First-principles data

Crystal & Space group & System & Theory & Theoretical largest spacing between adjacent energy levels near the Fermi level [eV] & Theoretical E_gap (HOMO-LUMO) [eV] \\
\hline
TlAlI4 & No. 14 & neutral interstitial helium atom (He_i), 24-atom cell & DD-r²SCANH & 5.468 & 5.468 \\
CdZn2SeTe2 & C222 & - & r²SCAN+SOC & 0.303 & 0.303 \\